rock-salt zirconium monosulfide by DFT-PBE => conventional cell volume 142.9 Å³, number of formula units Z 4
HfSiC2 (space group Cm) by DFT-PBEsol => conventional cell volume 205.5 Å³, number of atoms in the cell 16
Ba2RuIrO6 (space group R-3m) by DFT-r2SCAN => conventional cell volume (hexagonal axes) 825.6 Å³, number of atoms in the cell 60
TaSSe (space group P-6m2) by PBE+D3(BJ) => conventional cell volume (Z = 4) 236.2 Å³, volume per atom 19.68 Å³
Sc8Se6Te5S (space group Pm) by MACE-MPA-0+D3(BJ) (machine-learned potential) => conventional cell volume (20 atoms) 500.5 Å³, volume per atom 25.03 Å³
AgCu (space group P4/mmm) by DFT-r2SCAN => conventional cell volume 143.7 Å³, number of atoms in the cell 10, volume per atom 14.37 Å³
In5GaSb6 (space group C222) by DFT-r2SCAN => conventional cell volume 817.9 Å³, number of formula units Z 2, volume per atom 34.08 Å³
SnGeS4 (space group I-4) by DFT-PBEsol => conventional cell volume 306.8 Å³, number of formula units Z 2
NbHfAl (space group Imma) by DFT-PBEsol => conventional cell volume (Z = 4) 221.7 Å³
3R-MoSSe (space group R3m) by r2SCAN+D3(BJ) => conventional cell volume (hexagonal axes) 171.7 Å³, number of formula units Z 3
AgAsS2 (space group P2_1/c) by DFT-PBE => conventional cell volume (Z = 4) 378.7 Å³, volume per atom 23.67 Å³
Pb2Hg4SSe5 (space group P3m1) by DFT-r2SCAN => conventional cell volume 382.4 Å³, number of atoms in the cell 12, volume per atom 31.87 Å³
Co2TiSi (space group Fm-3m) by B3LYP => conventional cell volume (Z = 4) 193.0 Å³
Mn3Al2Si3O12 (space group Ia-3d) by SCAN => conventional cell volume (Z = 8) 1555 Å³
chromous oxide (space group P4_2/mmc) by r2SCAN+U => conventional cell volume (Z = 2) 47.04 Å³
GaY2BN4 (space group Pm) by DFT-PBEsol => conventional cell volume 93.72 Å³, number of formula units Z 1
strontium metasilicate (space group Pna2_1) by r2SCAN+D3(BJ)-ATM => conventional cell volume 339.0 Å³, number of atoms in the cell 20
Na2Zn3(SeO3)4 (space group C2/c) by AM05 => conventional cell volume (Z = 4) 1252 Å³, volume per atom 14.91 Å³
Rb2CoI4 (space group P2_1/m) by r2SCAN+U => conventional cell volume 625.7 Å³, number of formula units Z 2
TlInI2 (space group R-3m) by r2SCAN+rVV10 => conventional cell volume (hexagonal axes, 12 atoms) 496.9 Å³
KTlLu2O4 (space group R-3m) by DFT-PBE => conventional cell volume (hexagonal axes) 387.4 Å³, number of atoms in the cell 24
1:2 ordered perovskite barium magnesium niobium oxide by r2SCAN+rVV10 => conventional cell volume 203.7 Å³, number of formula units Z 1
CuMn3O8 (space group R-3m) by r2SCAN+U+rVV10 => conventional cell volume (hexagonal axes) 372.6 Å³, number of atoms in the cell 36, volume per atom 10.35 Å³
La2Lu3Pb3 (space group P6_3/mcm) by DFT-r2SCAN => conventional cell volume (16 atoms) 492.2 Å³